Calculated properties

CuF$_{3}$ (Im$\bar{3}$, no. 204) (calculated at 300 K) was studied in r2SCAN meta-GGA, where its isotopically pure lattice thermal conductivity equals 8.0 W/(m K), its isochoric heat capacity equals 2.91 MJ/(m³ K), its heat capacity weighted anharmonic linewidth percent of frequency equals 1.7 and its cubic forces at classical thermal displacements percent of harmonic equals 19. Within r2SCAN meta-GGA, Ge$_{3}$Sb$_{4}$O$_{12}$ (I$\bar{4}$3d, no. 220) (calculated at 600 K) is found to have an isotopically pure lattice thermal conductivity of 1.6 W/(m K), a lattice thermal conductivity in 100 nm grains of 1.2 W/(m K), a lattice thermal diffusivity of 0.58 mm²/s, an isochoric heat capacity of 2.47 MJ/(m³ K) and a heat capacity weighted anharmonic linewidth percent of frequency of 5.4.